Calculated properties

We ran r2SCAN + SOC on C7H8N2O8 (space group P-1, No. 2) and found that its spin splitting of the valence band is 0.00 meV, its valence-band linear Rashba/Dresselhaus spin-splitting coefficient is 0.00 eV Å, its conduction-band spin splitting Δ_c is 0.00 meV and its linear spin-splitting coefficient of the conduction band is 0.00 eV Å.